Simulation summary

Compound	Symmetry	Theory	Volume of the unit cell [Å³]	Number of formula units Z	Volume per atom [Å³]
Hf₂TiS₅Se	Cm	HSE06+D3(BJ)	371.0	2	20.61